* GaSnF₄ (space group #12), positive charge carriers (holes): HSE06+SOC Seebeck coefficient at 900 K (doping 1e+18 per cm³) 806 μV/K, Seebeck coefficient at 900 K (doping 1e+19 per cm³) 608 μV/K, Seebeck coefficient at 900 K (doping 1e+20 per cm³) 409 μV/K, Seebeck coefficient at 900 K (doping 1e+21 per cm³) 210 μV/K
* Pt₂O₃ (space group #65): r2SCAN states at the Fermi level per eV per atom of its element (Pt 5d) 0.52, states at the Fermi level per eV per atom of its element (O 2p) 0.16
* ZnNiF₄ (space group #65): r²SCAN+U bulk modulus 121 GPa
* YPt₂B₂ (space group #15): r2SCAN states at the Fermi level per eV per atom of its element (Y 4d) 0.55, states at the Fermi level per eV per atom of its element (Pt 5d) 0.29, states at the Fermi level per eV per atom of its element (B 2p) 0.31
* MgTi₂O₅ (space group #36): r²SCAN shifted to the HSE06 gap refractive index at long wavelengths 2.11, electronic permittivity 4.46, refractive index at 589 nm 2.18, birefringence at long wavelengths 0.065, birefringence at 589 nm 0.068, Abbe number 23; vs lab value: MgTi2O5 (Cmcm): refractive index = 2.11 (at 589 nm, least principal value)
* wurtzite InN (space group P63mc): r²SCAN+SOC (remark: The undoped crystal's own electrons and holes change the coefficient by 10 μV/K or more up to 10¹⁹ per cm³ at 300 K, up to 10²⁰ at 600 K and up to 10²⁰ at 900 K, and the second set's often at heavier doping and lower temperature too. Those values, of which some even have their sign reversed, hang on the gap, and on giving electrons and holes the same relaxation time. r2SCAN usually makes a gap too narrow. HSE06 gives these bands a gap of 0.68 eV) undoped conductivity over relaxation time (a, 300 K) 0.33 ×10¹⁸ per Ω m s, undoped conductivity over relaxation time (a, 600 K) 1.2 ×10¹⁸ per Ω m s, undoped conductivity over relaxation time (a, 900 K) 2.5 ×10¹⁸ per Ω m s, undoped conductivity over relaxation time (c, 300 K) 0.32 ×10¹⁸ per Ω m s, undoped conductivity over relaxation time (c, 600 K) 1.3 ×10¹⁸ per Ω m s, undoped conductivity over relaxation time (c, 900 K) 2.6 ×10¹⁸ per Ω m s
* Tl₂BiAsTe₄ (space group #10), Si incorporated on the As sublattice (Si(As)), 1 in every 4 substituted: r²SCAN+SOC (remark: doubtful: it includes the strain energy of another functional's geometry) substitution energy 0.56 eV
* ScAsS (space group P4/nmm), (110) surface: r2SCAN surface energy 0.63 J/m2
* C₁₆H₁₆Ag₂F₆N₂O₆S₄ (space group #2): r²SCAN+rVV10 elastic constant (C45) -2.9 GPa, elastic constant (C46) 1.8 GPa, elastic constant (C56) -1.1 GPa
* KMnBr₃ (space group #62): r²SCAN+U+rVV10 shear modulus 12.9 GPa, Young's modulus 33.0 GPa, Poisson ratio 0.28, density 3.95 g/cm³, hydrostatic bulk modulus 24.5 GPa, universal anisotropy index 0.49; vs lab value: density = 3.85 g/cm³ (NH4CdCl3 type, powder, 298 K, pycnometry)
* Na₃VSi₄O₁₁·H₂O (space group #2): r²SCAN+U distance to the next valence band of its spin 0.03 eV, distance to the valence top of the other spin 2.24 eV
* CaSb₂Te₄ (space group #166), conduction electrons: r²SCAN+SOC (remark: The undoped crystal's own electrons and holes change the coefficient by 10 μV/K or more up to 10¹⁸ per cm³ at 600 K and up to 10¹⁹ at 900 K, and the second set's often at heavier doping and lower temperature too. Those values hang on the gap, and on giving electrons and holes the same relaxation time. r2SCAN usually makes a gap too narrow. HSE06 gives these bands a gap of 0.53 eV) Seebeck coefficient at 600 K (doping 1e+18 per cm³) -318 μV/K, Seebeck coefficient at 600 K (doping 1e+19 per cm³) -235 μV/K, Seebeck coefficient at 600 K (doping 1e+20 per cm³) -111 μV/K, Seebeck coefficient at 600 K (doping 1e+21 per cm³) -51 μV/K
* La2Hf2O5S2 (space group I4/mmm), holes: HSE06+SOC highest power factor over relaxation time (300 K) 5.4 ×10¹⁰ W/(m K² s), highest power factor over relaxation time (600 K) 15 ×10¹⁰ W/(m K² s), highest power factor over relaxation time (900 K) 34 ×10¹⁰ W/(m K² s)
* PbCdSn2Se4 (space group Pmmm): r2SCAN lowest optical phonon at the zone centre (negative if imaginary) -50.22 cm⁻¹
* MnPd3O8 (space group R-3m), at 600 K: r2SCAN frequency below which heat is carried (50%) 92 cm-1, frequency below which heat is carried (90%) 239 cm-1
* Fm-3m SrS(100) on Pnma MoO3(100): r²SCAN+rVV10 work of separation 0.39 J/m², shortest distance across 2.60 Å, interface dipole -1.75 eV
* Y₂TaNbO₈ (space group #3): r²SCAN+rVV10 hole mass (harmonic mean over directions) 1.819 m_e
* double perovskite Sr₂HoRuO₆: r2SCAN quadrupole coupling size (Ru) 5.28 MHz, highest NQR line (Ru) 1.41 MHz
* Cd₄Be₃Si₃O₁₂Te (space group #218), temperature: 600 K: r2SCAN median free path (heat carriers) 59 nm, median speed (heat carriers) 2.4 km/s, median lifetime (heat carriers) 17 ps
* BaAsS2 (space group P21/c): r²SCAN+rVV10 shear modulus 15.5 GPa, Young's modulus 40.4 GPa, Poisson ratio 0.30, density 4.15 g/cm³, hydrostatic bulk modulus 32.6 GPa, universal anisotropy index 0.68
* Cu₂SiO₄ (space group #122), ε_biax = +1.6% in the (001) plane, all other strains zero: PBEsol+DMFT largest lasting moment of a d shell in the paramagnet 0.960 μB, largest instantaneous moment of a d shell 0.982 μB
* CdGaPS (space group R3m), P on S's site: r²SCAN with HSE06 band edges (remark: further charges may be stable) unpaired electrons (charge 0) 1, unpaired electrons (charge -1) 0.00
* RbPSe2S (space group Immm), at 300 K: r²SCAN+rVV10 median speed (heat carriers along the best direction) 1.3 km/s, median lifetime (heat carriers along the best direction) 1.7 ps
* 4H-SiC, Al-vacancy pair (Al(Si)–Vac(Si)): HSE06 (remark: Al_Si–v_Si(+1) can rearrange into a lower defect; Al_Si–v_Si(0) can rearrange into a lower defect; Al_Si–v_Si can rearrange into a lower defect; at or just beyond a band edge in HSE06) transition level above valence band (+1/0) -0.03 eV, transition level below conduction band (+1/0) 3.17 eV